Simulation summary

orthorhombic V3Ge2Sn (No. 44) by PBEsol (remark: doubtful: it relaxed to a cell whose proportions differ from the given one's by over 8%) → mean atomic volume 18 A^3/atom
YFe2GeSi (I4mm) by r2SCAN (remark: doubtful: it relaxed to a cell whose proportions differ from the given one's by over 8%) → mean atomic volume 16 A^3/atom